DFT results

r2SCAN meta-GGA run on NiGa with Fe on 3 of 10 Ni sites and Bi on 2 of 10 Ga sites (remark: it fails the test of stability) finished: volume change on forming from the elements = -13.91 %, heat of formation = -0.0668 eV/atom, energy above competing phases = 0.2401 eV/atom
r2SCAN meta-GGA run on Cu9Al4 with Sb on 6 of 16 Al sites (remark: it fails the test of stability) finished: volume change on forming from the elements = -6.85 %, heat of formation = -0.0533 eV/atom, energy above competing phases = 0.1020 eV/atom
r2SCAN meta-GGA run on Ag3In:Cu,Al (2 Cu_Ag per 15 Ag sites, 2 Al_In per 5 In sites) finished: volume change on forming from the elements = -4.61 %, heat of formation = -0.0282 eV/atom, energy above competing phases = 0.047 eV/atom
r2SCAN meta-GGA run on Pt3Sn:Ni,Pb (5 Ni_Pt per 15 Pt sites, 2 Pb_Sn per 5 Sn sites) (remark: it fails the test of stability) finished: volume change on forming from the elements = -11.5 %, heat of formation = -0.249 eV/atom, energy above competing phases = 0.080 eV/atom
r2SCAN meta-GGA run on PtIn2:Ag,Bi (1 Ag_Pt per 7 Pt sites, 3 Bi_In per 14 In sites) (remark: it fails the test of stability) finished: volume change on forming from the elements = -4.13 %, heat of formation = -0.4417 eV/atom, energy above competing phases = 0.0558 eV/atom
r2SCAN meta-GGA run on Ni3Al4 with Fe on 2 of 24 Ni sites finished: volume change on forming from the elements = -5.04 %, heat of formation = -0.6125 eV/atom, energy above competing phases = 0.0102 eV/atom
r2SCAN meta-GGA run on Bi-alloyed AgAl (Bi site fraction 2/10 on the Al sublattice) (remark: it fails the test of stability) finished: volume change on forming from the elements = 0.11 %, heat of formation = 0.0836 eV/atom, energy above competing phases = 0.1028 eV/atom
r2SCAN meta-GGA run on AuSn with Zn on 4 of 10 Au sites and Al on 4 of 10 Sn sites (remark: it fails the test of stability) finished: volume change on forming from the elements = 5.14 %, heat of formation = -0.1633 eV/atom, energy above competing phases = 0.0980 eV/atom
r2SCAN meta-GGA run on compound AuSb2 finished: volume change on forming from the elements = -5.36 %, heat of formation = -17.31 kJ/mol, energy above competing phases = -17.4 kJ/mol, Young's modulus = 79.9 GPa, bulk modulus = 81 GPa, shear modulus = 30 GPa
r2SCAN meta-GGA run on Ag3Sn:Pt,Ga (4 Pt_Ag per 18 Ag sites, 2 Ga_Sn per 6 Sn sites) (remark: it fails the test of stability) finished: volume change on forming from the elements = -6.04 %, heat of formation = -0.139 eV/atom, energy above competing phases = 0.11 eV/atom
r2SCAN meta-GGA run on Pb-alloyed Ni3In (Pb site fraction 2/6 on the In sublattice) finished: volume change on forming from the elements = -13.30 %, heat of formation = 0.0183 eV/atom, energy above competing phases = 0.0926 eV/atom
r2SCAN meta-GGA run on compound Ni3Sb finished: volume change on forming from the elements = -20.6 %, heat of formation = -38.88 kJ/mol, energy above competing phases = 10.4 kJ/mol
r2SCAN meta-GGA run on Pt-alloyed Fe3Sn2 (Pt site fraction 4/12 on the Fe sublattice) (remark: it fails the test of stability) finished: volume change on forming from the elements = -5.14 %, heat of formation = -0.1809 eV/atom, energy above competing phases = 0.1325 eV/atom
r2SCAN meta-GGA run on Ni-alloyed Au10In3 (Ni site fraction 2/20 on the Au sublattice) finished: volume change on forming from the elements = -6.72 %, heat of formation = -0.111 eV/atom, energy above competing phases = 0.021 eV/atom
r2SCAN meta-GGA run on Ni3Sn4:Pt,Sb (1 Pt_Ni per 9 Ni sites, 1 Sb_Sn per 12 Sn sites) finished: volume change on forming from the elements = -12.3 %, heat of formation = -0.280 eV/atom, energy above competing phases = 0.010 eV/atom
r2SCAN meta-GGA run on Fe-alloyed Ni2Al3 (Fe site fraction 1/8 on the Ni sublattice) finished: volume change on forming from the elements = -1.34 %, heat of formation = -0.561 eV/atom, energy above competing phases = 0.022 eV/atom
r2SCAN meta-GGA run on Bi-alloyed Au10In3 (Bi site fraction 3/6 on the In sublattice) (remark: it fails the test of stability) finished: volume change on forming from the elements = -4.88 %, heat of formation = -0.0434 eV/atom, energy above competing phases = 0.023 eV/atom
r2SCAN meta-GGA run on Au4Al:Pt,In (3 Pt_Au per 16 Au sites, 1 In_Al per 4 Al sites) (remark: it fails the test of stability) finished: volume change on forming from the elements = -2.40 %, heat of formation = -0.277 eV/atom, energy above competing phases = 0.085 eV/atom
r2SCAN meta-GGA run on Ni3Sn with In on 1 of 6 Sn sites finished: volume change on forming from the elements = -14.9 %, heat of formation = -0.144 eV/atom, energy above competing phases = 0.013 eV/atom
r2SCAN meta-GGA run on Au5Zn8:Pt,Sn (2 Pt_Au per 10 Au sites, 2 Sn_Zn per 16 Zn sites) (remark: it fails the test of stability) finished: volume change on forming from the elements = -1.46 %, heat of formation = -0.218 eV/atom, energy above competing phases = 0.058 eV/atom
r2SCAN meta-GGA run on compound Ag3In finished: volume change on forming from the elements = -6.12 %, heat of formation = -15.88 kJ/mol, energy above competing phases = 1.72 kJ/mol, Young's modulus = 61.100 GPa, bulk modulus = 91.4 GPa, shear modulus = 22.0 GPa
r2SCAN meta-GGA run on Sn-alloyed Au2Al (Sn site fraction 2/8 on the Al sublattice) (remark: it fails the test of stability) finished: volume change on forming from the elements = -2.66 %, heat of formation = -0.224 eV/atom, energy above competing phases = 0.052 eV/atom
r2SCAN meta-GGA run on Pd5In3:Co,Al (4 Co_Pd per 20 Pd sites, 6 Al_In per 12 In sites) (remark: it fails the test of stability) finished: volume change on forming from the elements = -9.30 %, heat of formation = -0.565 eV/atom, energy above competing phases = 0.082 eV/atom
r2SCAN meta-GGA run on Au-alloyed Pt2Ga3 (Au site fraction 4/8 on the Pt sublattice) (remark: it fails the test of stability) finished: volume change on forming from the elements = -1.60 %, heat of formation = -0.419 eV/atom, energy above competing phases = 0.046 eV/atom